Within DFT (r2SCAN), K3Cu(CN)4 (R3c) is found to have a bulk modulus of 18 GPa.
HfTa2Nb3C6 (hafnium tantalum niobium carbide) (P4/mmm) was studied in DFT (PBEsol), where its bulk modulus equals 316 GPa.
RuRh2Ga3 (P-3m1) was studied in SevenNet-l3i5 (machine-learned potential), where its bulk modulus equals 188 GPa.
Sc4N3F2 (C2/m) was studied in DFT (r2SCAN), where its bulk modulus equals 136 GPa.
Within DFT (r2SCAN), SrNi12B6 (strontium nickel boride) (R-3m) is found to have a bulk modulus of 187 GPa.
Within DFT (r2SCAN), Rh2Cd5 intermetallic (Pbam) is found to have a bulk modulus of 104 GPa.
Within DFT (r2SCAN), Nb3Mn5Co3Al intermetallic (P3m1) is found to have a bulk modulus of 252 GPa.
K4SnO4 (P-1) was studied in DFT (r2SCAN), where its bulk modulus equals 39 GPa.
C9H7FeO4 (P-1) was studied in r2SCAN+rVV10, where its bulk modulus equals 16 GPa.
Within DFT (r2SCAN), Ni12IrZn3 intermetallic (P4/mmm) is found to have a bulk modulus of 205 GPa.
Within DFT (r2SCAN), CdRh2O4 (Fd-3m) is found to have a bulk modulus of 189 GPa.
LuSc2AlO6 (lutetium scandium aluminum oxide) (R3) was studied in MACE-MPA-0 (machine-learned potential), where its bulk modulus equals 179 GPa.